Computed values

[r2SCAN] orthorhombic cadmium phosphide CdP3 (Pmmn): E above hull = 80 meV/atom, energy of cohesion = 2.89 eV/atom, density of states at the Fermi level = 0.09 per eV per atom, unrenormalized Sommerfeld coefficient γ0 = 0.84 mJ/(mol K²), mass density = 4.02 g cm⁻³
[r²SCAN+rVV10] monoclinic BaInBi2 intermetallic (C2/c): E above hull = 42 meV/atom, energy of cohesion = 3.09 eV/atom, density of states at the Fermi level = 0.35 per eV per atom, unrenormalized Sommerfeld coefficient γ0 = 3.28 mJ/(mol K²), mass density = 7.90 g cm⁻³, heat of formation with spin-orbit effects included = -0.602 eV/atom
[r²SCAN+rVV10] trigonal barium lanthanum selenide BaLa2Se3 (P-3m1): E above hull = 17 meV/atom, energy of cohesion = 5.43 eV/atom, density of states at the Fermi level = 0.41 per eV per atom, unrenormalized Sommerfeld coefficient γ0 = 5.76 mJ/(mol K²), mass density = 5.96 g cm⁻³
[r2SCAN] tetragonal ScMgCo intermetallic (I4mm): E above hull = 115 meV/atom, energy of cohesion = 3.57 eV/atom, density of states at the Fermi level = 0.44 per eV per atom, unrenormalized Sommerfeld coefficient γ0 = 3.12 mJ/(mol K²), mass density = 3.94 g cm⁻³
[r2SCAN] orthorhombic NiAuIn2 intermetallic (Imm2): E above hull = 88 meV/atom, energy of cohesion = 3.38 eV/atom, density of states at the Fermi level = 0.42 per eV per atom, unrenormalized Sommerfeld coefficient γ0 = 4.00 mJ/(mol K²), mass density = 10.8 g cm⁻³, heat of formation with spin-orbit effects included = -0.169 eV/atom
[r2SCAN] tetragonal NiPd2Zn3 intermetallic (P4/mmm): E above hull = 16 meV/atom, energy of cohesion = 3.34 eV/atom, density of states at the Fermi level = 0.31 per eV per atom, unrenormalized Sommerfeld coefficient γ0 = 4.38 mJ/(mol K²), mass density = 9.84 g cm⁻³
[r2SCAN] Sr2Ir2Si2B (C2/m): E above hull = 0.0 meV/atom, energy of cohesion = 5.56 eV/atom, density of states at the Fermi level = 0.31 per eV per atom, unrenormalized Sommerfeld coefficient γ0 = 5.04 mJ/(mol K²), mass density = 7.28 g cm⁻³, heat of formation with spin-orbit effects included = -0.789 eV/atom
[r2SCAN] Mg4Pt2Zn (R-3m): E above hull = 30 meV/atom, energy of cohesion = 3.45 eV/atom, density of states at the Fermi level = 0.35 per eV per atom, unrenormalized Sommerfeld coefficient γ0 = 5.74 mJ/(mol K²), mass density = 7.45 g cm⁻³, heat of formation with spin-orbit effects included = -0.614 eV/atom
[r2SCAN] MgCo4Ge6 (I-42m): E above hull = 0.0 meV/atom, energy of cohesion = 4.11 eV/atom, density of states at the Fermi level = 0.26 per eV per atom, unrenormalized Sommerfeld coefficient γ0 = 6.6 mJ/(mol K²), mass density = 7.22 g cm⁻³
[r2SCAN] hexagonal Sc5MgZn3 intermetallic (P63/mcm): E above hull = 46 meV/atom, energy of cohesion = 3.16 eV/atom, density of states at the Fermi level = 0.95 per eV per atom, unrenormalized Sommerfeld coefficient γ0 = 20.16 mJ/(mol K²), mass density = 4.08 g cm⁻³
[r²SCAN+rVV10] tetragonal SnTe2 (tin ditelluride) (I4/mmm): E above hull = 79 meV/atom, energy of cohesion = 2.94 eV/atom, density of states at the Fermi level = 0.63 per eV per atom, unrenormalized Sommerfeld coefficient γ0 = 4.44 mJ/(mol K²), mass density = 6.59 g cm⁻³, heat of formation with spin-orbit effects included = -0.114 eV/atom
[r2SCAN] BaAuInAl2 (I4mm): E above hull = 41 meV/atom, energy of cohesion = 3.55 eV/atom, density of states at the Fermi level = 0.38 per eV per atom, unrenormalized Sommerfeld coefficient γ0 = 4.50 mJ/(mol K²), mass density = 6.82 g cm⁻³, heat of formation with spin-orbit effects included = -0.561 eV/atom
[r2SCAN] Ni8GaAs2 (C2/m): E above hull = 51 meV/atom, energy of cohesion = 4.36 eV/atom, density of states at the Fermi level = 0.68 per eV per atom, unrenormalized Sommerfeld coefficient γ0 = 17.6 mJ/(mol K²), mass density = 8.98 g cm⁻³
[r2SCAN] orthorhombic Rh5Pt3 intermetallic (Cmmm): E above hull = 7 meV/atom, energy of cohesion = 5.55 eV/atom, density of states at the Fermi level = 1.50 per eV per atom, unrenormalized Sommerfeld coefficient γ0 = 28.24 mJ/(mol K²), mass density = 15.96 g cm⁻³, heat of formation with spin-orbit effects included = -0.024 eV/atom
[r2SCAN] ZrCu6Al6 (Immm): E above hull = 0.0 meV/atom, energy of cohesion = 4.27 eV/atom, density of states at the Fermi level = 0.33 per eV per atom, unrenormalized Sommerfeld coefficient γ0 = 10.1 mJ/(mol K²), mass density = 5.86 g cm⁻³
[r2SCAN] monoclinic yttrium cobalt carbide YCoC2 (Cc): E above hull = 0.0 meV/atom, energy of cohesion = 6.41 eV/atom, density of states at the Fermi level = 0.19 per eV per atom, unrenormalized Sommerfeld coefficient γ0 = 1.80 mJ/(mol K²), mass density = 5.96 g cm⁻³
[r2SCAN] tetragonal GaIr2Ti2Li2Si (P-4m2): E above hull = 0.0 meV/atom, energy of cohesion = 5.09 eV/atom, density of states at the Fermi level = 0.93 per eV per atom, unrenormalized Sommerfeld coefficient γ0 = 17.60 mJ/(mol K²), mass density = 9.05 g cm⁻³, heat of formation with spin-orbit effects included = -0.804 eV/atom
[r²SCAN+rVV10] monoclinic Sr3CaIr intermetallic (C2/c): E above hull = 67 meV/atom, energy of cohesion = 3.25 eV/atom, density of states at the Fermi level = 0.55 per eV per atom, unrenormalized Sommerfeld coefficient γ0 = 6.50 mJ/(mol K²), mass density = 3.97 g cm⁻³, heat of formation with spin-orbit effects included = -0.096 eV/atom
[r2SCAN] hexagonal magnesium iron phosphide MgFe6P4 (P-6m2): E above hull = 41 meV/atom, energy of cohesion = 4.31 eV/atom, density of states at the Fermi level = 0.44 per eV per atom, unrenormalized Sommerfeld coefficient γ0 = 11.6 mJ/(mol K²), mass density = 6.08 g cm⁻³
[r2SCAN] Sc2RhCuIn4 (Amm2): E above hull = 43 meV/atom, energy of cohesion = 3.86 eV/atom, density of states at the Fermi level = 0.41 per eV per atom, unrenormalized Sommerfeld coefficient γ0 = 7.76 mJ/(mol K²), mass density = 7.47 g cm⁻³
[r2SCAN] tetragonal Cr3Pd12Zn intermetallic (P4/mmm): E above hull = 7 meV/atom, energy of cohesion = 4.02 eV/atom, density of states at the Fermi level = 1.22 per eV per atom, unrenormalized Sommerfeld coefficient γ0 = 45.9 mJ/(mol K²), mass density = 10.6 g cm⁻³
[r2SCAN] Sc3Al (Immm): E above hull = 48 meV/atom, energy of cohesion = 4.17 eV/atom, density of states at the Fermi level = 0.85 per eV per atom, unrenormalized Sommerfeld coefficient γ0 = 8.00 mJ/(mol K²), mass density = 3.05 g cm⁻³
[r2SCAN] Fe3NiAl4 (P4/mmm): E above hull = 28 meV/atom, energy of cohesion = 4.46 eV/atom, density of states at the Fermi level = 0.30 per eV per atom, unrenormalized Sommerfeld coefficient γ0 = 5.68 mJ/(mol K²), mass density = 5.52 g cm⁻³
[r2SCAN] tetragonal Nb5B2Sb (I4/mcm): E above hull = 52 meV/atom, energy of cohesion = 6.44 eV/atom, density of states at the Fermi level = 0.28 per eV per atom, unrenormalized Sommerfeld coefficient γ0 = 5.28 mJ/(mol K²), mass density = 8.25 g cm⁻³, heat of formation with spin-orbit effects included = -0.556 eV/atom